First-principles data

## BaCoRhP₂ (I4̄m2)
PBEsol results
volume of the conventional unit cell (Z = 2): 181.3 Å³
volume per atom: 18.13 Å³